Simulation summary

At the hybrid DFT (HSE06) level, cubic HgMgNaSb (F4̄3m) shows a calculated energy gap of 0.52 eV. According to hybrid DFT (HSE06), triclinic Cl₆CrK₂Pb (P1̄) has a calculated energy gap of 2.78 eV. According to HISS, rhombohedral Ni₂PdSn₄ (R3̄m) has a calculated energy gap of 0.00 eV. According to hybrid DFT (HSE06), hexagonal N₂PtTi₃ (P6₃/mmc) has a calculated energy gap of 0.00 eV. According to DFT (r2SCAN), tetragonal CrRh₆W (P4/mmm) has a calculated energy gap of 0.00 eV. According to hybrid DFT (HSE06), tetragonal Cl₄F₆PSb (P4/n) has a calculated energy gap of 6.40 eV. At the DFT (r2SCAN) level, tetragonal RhSi₂V₅ (P4̄m2) shows a calculated energy gap of 0.00 eV. According to DFT-LDA, tetragonal Ge₃RhY (I4mm) has a calculated energy gap of 0.00 eV. According to MS-B86bl, trigonal KP₂TlZn₂ (P3̄m1) (using the RbTlZn₂P₂ cell parameters) has a calculated energy gap of 0.66 eV. At the hybrid DFT (HSE06) level, Ga2Al3As5 (R3m) (at 4 GPa) shows a calculated energy gap of 1.88 eV. According to r2SCAN+SOC, Ti2PtN (R-3m) (on the lattice of Ti2RhN) has a calculated energy gap of 0.00 eV. According to mBEEF, BeCuGaSe3 (Cm) has a calculated energy gap of 1.07 eV.